First-principles data

Task: estimate the DFT (r2SCAN) result for Ba3Sc2H2O5 [I4/mmm] (at 600 K).
Answer: lattice thermal conductivity 3.0 W/(m K), isotopically pure lattice thermal conductivity 3.0 W/(m K), lattice thermal conductivity in 100 nm grains 2.2 W/(m K), lattice thermal diffusivity 1.3 mm²/s, isochoric heat capacity 2.37 MJ/(m³ K) and heat capacity weighted anharmonic linewidth percent of frequency 5.8